Computed values

[PET-OMat-S (machine-learned potential)] CsCl-type RhY: volume of the unit cell (2 atoms) = 40.42 Å³
[DFT-r2SCAN] hexagonal Mo₂P₃ (P6̄m2): volume of the unit cell (Z = 1) = 77.90 Å³
[SevenNet-l3i5 (machine-learned potential)] rhombohedral TiSiO₄ (R3̄m): volume of the unit cell (hexagonal axes, Z = 6) = 742.2 Å³
[DFT-r2SCAN] monoclinic Ti₂WVC₄ (C2/m): volume of the unit cell (16 atoms) = 158.1 Å³
[DFT-r2SCAN] V7Al (Cmmm): volume of the unit cell = 216.2 Å³, number of atoms in the cell = 16
[DFT-PBEsol] monoclinic ZnNa₂GeSe₄ (Pc): volume of the unit cell = 403.3 Å³, number of formula units Z = 2, volume per atom = 25.21 Å³
[DFT (LDA)] CdZn5O6 (Cm): volume of the unit cell (Z = 2) = 289.5 Å³, volume per atom = 12.06 Å³
[SCAN+rVV10] hexagonal Ti₃AsN (P6₃/mmc): volume of the unit cell (Z = 2) = 136.5 Å³, volume per atom = 13.65 Å³
[DFT-r2SCAN] Ag2CdGeO4 (I-42m): volume of the unit cell (Z = 2) = 239.7 Å³, volume per atom = 14.98 Å³
[r2SCAN+rVV10] W2Te3Se (P-1): volume of the unit cell = 304.4 Å³, number of formula units Z = 2, volume per atom = 25.37 Å³
[DFT-r2SCAN] InSbSe2 (R-3m): volume of the unit cell (hexagonal axes, 12 atoms) = 328.4 Å³
[DFT-r2SCAN] rhombohedral VTiH₄ (R3̄m): volume of the unit cell (hexagonal axes, Z = 3) = 122.6 Å³
[DFT-r2SCAN] Li4Sr2AsPH2 (Amm2): volume of the unit cell (Z = 2) = 336.3 Å³
[DFT-PBE] hexagonal ReLiO₄ (P6₄22): volume of the unit cell = 380.5 Å³, number of atoms in the cell = 18
[MS-B86bl] SbNbO4 (I41/a): volume of the unit cell (24 atoms) = 310.4 Å³, volume per atom = 12.93 Å³
[DFT (LDA)] hexagonal PdZrSi (P6₃mc): volume of the unit cell = 98.30 Å³, number of atoms in the cell = 6, volume per atom = 16.38 Å³
[r2SCAN+rVV10] triclinic CdPb₂S₂Se (P1): volume of the unit cell (Z = 1) = 156.4 Å³, volume per atom = 26.07 Å³
[r2SCAN+D3(BJ)] CuZnVO4 (Cmcm): volume of the unit cell (Z = 4) = 303.6 Å³, volume per atom = 10.84 Å³
[r2SCAN+rVV10] hydromagnesite (Mg₅(CO₃)₄(OH)₂·4H₂O): volume of the unit cell (Z = 2) = 674.9 Å³, volume per atom = 9.120 Å³
[DFT-r2SCAN] BiGa2S4 (P4/nnc): volume of the unit cell (28 atoms) = 700.3 Å³
[PET-OMat-S (machine-learned potential)] tetragonal AlAgPtRu (P4/nmm): volume of the unit cell (8 atoms) = 121.3 Å³
[DFT-r2SCAN] monoclinic NiRuSi₂ (P2₁): volume of the unit cell (Z = 2) = 96.13 Å³, volume per atom = 12.02 Å³
[DFT-r2SCAN] hexagonal Nb₂Sr₄O₉ (P6₃/m): volume of the unit cell (30 atoms) = 470.4 Å³
[vdW-DF-C09] hexagonal Sn₃CuCo (P6₃mc): volume of the unit cell (10 atoms) = 194.3 Å³